When Zn₄O₃Se (I-42m, #121) is calculated with PBEsol, with HSE06's band energies, the acoustic-phonon resistivity share ρ_ac/ρ for electrons (nearest 5%) is 10 %, the electron momentum scattering time is 70 fs, the best-axis electron mobility from a full-matrix-element calculation is 670 cm² V⁻¹ s⁻¹, the abs(S) at n_e = 10¹⁸ cm⁻³ (same model) is 230 μV/K, the HSE06 electron DOS effective mass is 0.19 m₀ and the basal-plane electron mobility (tetragonal, trigonal or hexagonal crystal) is 610 cm² V⁻¹ s⁻¹.